Q: What does DFT-PBEsol give for Fe2BaSbAs (space group No. 107)?
A: The volume of the unit cell is 205.8 Å³ and the number of atoms in the cell is 10.

Task: estimate the optB88-vdW result for rock-salt indium phosphide (space group No. 225).
Answer: unit cell volume 173.8 Å³ and number of atoms in the cell 8

Task: estimate the DFT-r2SCAN result for W5Al4 (space group No. 164).
Answer: cell volume V 137.9 Å³ and number of formula units Z 1

Task: estimate the DFT-PBEsol result for NiFeO2 (space group No. 12).
Answer: unit cell volume 72.60 Å³ and number of atoms in the cell 8